{"formula": "orthorhombic ZrS3", "sg": "#63", "xc": "r2SCAN+rVV10", "remark": "elastically unstable", "stiffness coefficient c11 [GPa]": 109, "stiffness coefficient c12 [GPa]": 8.3, "stiffness coefficient c13 [GPa]": 22.4, "stiffness coefficient c22 [GPa]": 48.1, "stiffness coefficient c23 [GPa]": 16.7, "stiffness coefficient c33 [GPa]": 155}
{"formula": "La2ScTaO7", "sg": "Imma", "xc": "DFT-r2SCAN", "stiffness coefficient c44 [GPa]": 96.6, "stiffness coefficient c55 [GPa]": 90.6, "stiffness coefficient c66 [GPa]": 83.7}
{"formula": "tetragonal La2CuZn3Ga4", "sg": "#115", "xc": "DFT-r2SCAN", "stiffness coefficient c11 [GPa]": 146, "stiffness coefficient c12 [GPa]": 36.7, "stiffness coefficient c13 [GPa]": 62.8, "stiffness coefficient c33 [GPa]": 127, "stiffness coefficient c44 [GPa]": 55.8, "stiffness coefficient c66 [GPa]": 44.7}
{"formula": "Ba2GaAsTe5", "sg": "Pnma", "xc": "r2SCAN+rVV10", "stiffness coefficient c44 [GPa]": 26.3, "stiffness coefficient c55 [GPa]": 12.1, "stiffness coefficient c66 [GPa]": 11.7}